DFT results

Task: estimate the DFT-r2SCAN result for a random alloy of ZnAl0.25Ga1.75O4 (Fd-3m).
Answer: mixing energy 2.4 meV/atom, regular-solution interaction parameter 0.076 eV per shared site, volumetric mass density 6.00 g/cc and departure of the cell volume from Vegard's law (positive if larger) 0.0 %

Task: estimate the DFT-r2SCAN result for a statistically disordered mixed crystal of Co$_{21}$Ge$_{0.5}$W$_{1.5}$B$_6$ (Fm$\bar{3}$m, cubic).
Answer: mixing energy -1.7 meV/atom, regular-solution interaction parameter -0.128 eV per shared site, net spin magnetization 0.85 μB/atom, volumetric mass density 9.53 g/cc and departure of the cell volume from Vegard's law (positive if larger) 0.1 %

Task: estimate the DFT-r2SCAN result for a statistically disordered mixed crystal of BaMo$_x$W$_{1-x}$O$_4$ (x = 0.75) (I4$_1$/a, tetragonal).
Answer: mixing energy 0.1 meV/atom, regular-solution interaction parameter 0.002 eV per shared site, volumetric mass density 5.27 g/cc and departure of the cell volume from Vegard's law (positive if larger) 0.0 %

Task: estimate the DFT-r2SCAN result for a statistically disordered mixed crystal of ScAgAu$_3$ (I4/m, tetragonal).
Answer: mixing energy -33.5 meV/atom, regular-solution interaction parameter -0.223 eV per shared site, volumetric mass density 13.94 g/cc and departure of the cell volume from Vegard's law (positive if larger) 0.0 %

Q: What does DFT-r2SCAN give for a statistically disordered mixed crystal of Cu$_2$HgGe$_{0.467}$Sn$_{0.533}$S$_4$ (I$\bar{4}$2m, tetragonal)?
A: The mixing energy is 2.8 meV/atom, the regular-solution interaction parameter is 0.089 eV per shared site, the volumetric mass density is 5.56 g/cc and the departure of the cell volume from Vegard's law (positive if larger) is 0.0 %.

Q: What does DFT-r2SCAN give for a statistically disordered mixed crystal of (La$_x$Lu$_{1-x}$)$_2$O$_3$ (x = 0.896) (Ia$\bar{3}$, cubic)?
A: The mixing energy is 16.3 meV/atom, the regular-solution interaction parameter is 0.436 eV per shared site, the volumetric mass density is 6.19 g/cc and the departure of the cell volume from Vegard's law (positive if larger) is -0.1 %.

Q: What does r2SCAN+rVV10 give for a statistically disordered mixed crystal of Hf$_x$Zr$_{1-x}$Se$_3$ (x = 0.35) (P2$_1$/m, monoclinic)?
A: The mixing energy is 0.0 meV/atom, the regular-solution interaction parameter is 0.001 eV per shared site, the volumetric mass density is 6.22 g/cc and the departure of the cell volume from Vegard's law (positive if larger) is 0.1 %.